DFT results

rSCAN predicts that cubic TaRh$_{3}$B [Pm$\bar{3}$m] (on the lattice of HfRh3B) has an electronic density of states near the Fermi level (within about 0.2 eV) of 1.328 states/eV per atom. DFT-PBEsol predicts that C49 TiSi$_{2}$ [Cmcm] (+4.5% uniaxial strain along [001], other dimensions held) has an electronic density of states near the Fermi level (within about 0.2 eV) of 0.284 states/eV per atom, an energy relative to the unstrained structure of 25.95 meV per atom and a uniaxial stress (+ tensile, − compressive) of 12.63 GPa. DFT (LDA) gives cubic Ir$_{7}$Al [Fm$\bar{3}$m] an electronic density of states near the Fermi level (within about 0.2 eV) of 0.793 states/eV per atom. DFT-HSE06 gives tetragonal CaNi$_{2}$Al [P4/mmm] an electronic density of states near the Fermi level (within about 0.2 eV) of 0.421 states/eV per atom.